Ca4GeSe5 (space group I4)
functional: r2SCAN+rVV10
bulk modulus: 52 GPa

Sr4MnTaO8 (space group Cmmm)
functional: r2SCAN+U shifted to the HSE06 gap
n(0): 1.96
electronic part of the relative permittivity (ε_el): 3.83
589 nm refractive index: 2.01
Δn(λ → ∞): 0.046
optical birefringence at 589 nm: 0.034
E_onset (direct absorption, α = 1/μm): 3.00 eV